First-principles data

When NiRhCo2 (space group R-3m) is calculated with RPBE (remark: another spin order may be lower), the total spin moment per formula unit is 4.78 μB.